Simulation summary

compound & symmetry & case & theory & result \\
\hline
C4H2N2NiO5S & P21 & - & HSE & calculated lowest direct bandgap 3.86 eV \\
Y3Au3Ag3Al2Ga & Imm2 & - & r2SCAN+SOC & DOS within ~0.4 eV of EF 0.353 states/eV per atom \\
AgZn2In2 & P4/mbm & - & r²SCAN & electric field gradient (EFG) Vzz at indium nuclei 6.05 ×10²¹ V/m²; indium electric field gradient (EFG) asymmetry parameter 0.81; magnitude of e²qQ/h at the In site 113 MHz; highest zero-field quadrupole resonance frequency of the In nuclei 17.8 MHz \\
Cu2CdSnSeTe3 & Cm & -1.5% uniaxial strain along [010] & HISS & V/N 28 Å³ per atom \\